DFT results

Compound	Space group	Theory	Result
C11H16Cl2N2O2Zn	P-1	r2SCAN+rVV10 shifted to the HSE06 gap	long-wavelength refractive index 1.77; ion-clamped dielectric constant 3.12; RI at 589 nm 1.82; long-wavelength Δn 0.300; birefringence at 589 nm 0.366; Abbe no. 17
RbFeF4	Pmmn	r2SCAN+U shifted to the HSE06 gap	long-wavelength refractive index 1.52; ion-clamped dielectric constant 2.32; RI at 589 nm 1.54; long-wavelength Δn 0.038; birefringence at 589 nm 0.041; Abbe no. 43
Ba4Mn3CmO12	C2/m	r2SCAN+U shifted to the HSE06 gap	long-wavelength refractive index 2.32; ion-clamped dielectric constant 5.39; RI at 589 nm 2.56; long-wavelength Δn 0.163; birefringence at 589 nm 0.297; E_onset (direct absorption, α = 1/μm) 2.31 eV
KCuO	I4/mmm	r2SCAN shifted to the HSE06 gap	long-wavelength refractive index 1.88; ion-clamped dielectric constant 3.52; RI at 589 nm 1.97; long-wavelength Δn 0.124; birefringence at 589 nm 0.165; Abbe no. 12
Sr4Mn3O10	I4/mmm	r2SCAN+U shifted to the HSE06 gap	long-wavelength refractive index 2.42; ion-clamped dielectric constant 5.87; RI at 589 nm 2.70; long-wavelength Δn 0.011; birefringence at 589 nm 0.110; E_onset (direct absorption, α = 1/μm) 2.37 eV
BiCuS2	Pm	r2SCAN shifted to the HSE06 gap	long-wavelength refractive index 3.34; ion-clamped dielectric constant 11.1; RI at 589 nm 4.30; long-wavelength Δn 0.440; birefringence at 589 nm 0.586; E_onset (direct absorption, α = 1/μm) 1.46 eV
Cs3HSe2O8 phase III	-	r2SCAN shifted to the HSE06 gap	long-wavelength refractive index 1.63; ion-clamped dielectric constant 2.64; RI at 589 nm 1.64; long-wavelength Δn 0.048; birefringence at 589 nm 0.050; Abbe no. 59
Li2TlReBr8	P-1	r2SCAN+rVV10 shifted to the HSE06 gap	long-wavelength refractive index 2.60; ion-clamped dielectric constant 6.76; RI at 589 nm 2.12; long-wavelength Δn 0.910; birefringence at 589 nm 1.812; E_onset (direct absorption, α = 1/μm) 0.71 eV